Calculated properties

compound  symmetry  functional  remark  mixing energy relative to Ta3NbO10 and NbV3O10 in the Pm structure [meV atom⁻¹]
monoclinic ordered Ta0.5Nb0.5VO5  Pm, #6  HSEsol  doubtful: it includes the strain energy of another functional's geometry  17.20